Calculated properties

formula  symmetry  functional  MAE density [MJ/m³]  magnetocrystalline anisotropy energy [meV per magnetic atom]  spin magnetisation [T]
Mo5Cr3  Cmmm  r2SCAN + SOC  0.045  0.0045  0.09